Li5MgIn2 in I4/mmm
functional: DFT (r2SCAN)
E_f: -0.24 eV per atom

InSb3Se6 in R3m
functional: r2SCAN+rVV10
density: 5.92 g/cm3
energy above the lowest-energy combination of other phases: 17 meV per atom
atomization energy per atom: 3.10 eV per atom